Compound & Space group & Functional & CBM effective mass [mₑ] \\
\hline
NaHf2VF11 & C2/m & r²SCAN+U & 6.30 \\